Calculated properties

Mg3 Pb3 Se5 Te1 (space group P3m1); vdW-DF3-opt1; unit cell volume 387.5 Å³; number of atoms in the cell 12
BaSrCu3O5 (space group Amm2); vdW-DF3-opt2; cell volume 282.6 Å³; number of formula units Z 2